Simulation summary

At the r2SCAN meta-GGA level, perovskite potassium copper fluoride (I4/mcm, #140) shows a unit cell volume (Z = 4) of 265.4 Å³ and a volume per atom of 13.27 Å³. At the LAK level, tantalum (Im$\bar{3}$m, #229) shows a unit cell volume of 37.93 Å³ and a number of atoms in the cell of 2. According to rVV10, VPt$_{2}$S$_{6}$ (C2/m, #12) has a unit cell volume (18 atoms) of 358.9 Å³. According to PBE+D3, osmium sesquisilicide (Pbcn, #60) has a unit cell volume of 555.2 Å³ and a number of formula units Z of 8. At the HSE06 hybrid DFT level, NaYSeTe (R3m) shows a unit cell volume (hexagonal axes, 12 atoms) of 342.0 Å³. At the HSE06 hybrid DFT level, MnRu$_{2}$Bi (Immm, #71) shows a unit cell volume of 126.4 Å³, a number of atoms in the cell of 8 and a volume per atom of 15.80 Å³. At the r2SCAN meta-GGA level, Zr$_{6}$Pd$_{16}$Si$_{7}$ (R3m, #160) shows a unit cell volume (hexagonal axes, Z = 3) of 1368 Å³. According to r2SCAN meta-GGA, Na$_{2}$PdC$_{2}$ (P$\bar{3}$m1, #164) has a unit cell volume (5 atoms) of 89.05 Å³. At the r2SCAN meta-GGA level, BaAg$_{2}$Pd (Cmcm, #63) shows a unit cell volume (16 atoms) of 399.0 Å³ and a volume per atom of 24.94 Å³. According to MACE-MPA-0 (machine-learned potential), sodium yttrium oxide (P6$_{3}$/mmc, #194) has a unit cell volume of 116.7 Å³ and a number of formula units Z of 2. According to r2SCAN+rVV10, Sr$_{2}$MnAs$_{2}$ (Ibam, #72) has a unit cell volume of 538.4 Å³ and a number of formula units Z of 4. At the SCAN level, YMn2Si2 (No. 139) shows a unit cell volume of 156.1 Å³, a number of formula units Z of 2 and a volume per atom of 15.61 Å³. At the r2SCAN meta-GGA level, inverse spinel zinc orthostannate (Imma, #74) shows a unit cell volume of 324.2 Å³ and a number of formula units Z of 4. At the RPBE level, CsCdInTe$_{3}$ (C2/c, #15) shows a unit cell volume (Z = 16) of 4370 Å³. At the r2SCAN+rVV10 level, RbBiCo$_{2}$O$_{6}$ (C2/m, #12) shows a unit cell volume (Z = 2) of 308.0 Å³. According to r2SCAN+rVV10, MgWS$_{4}$ (C2/c, #15) has a unit cell volume (Z = 4) of 522.4 Å³.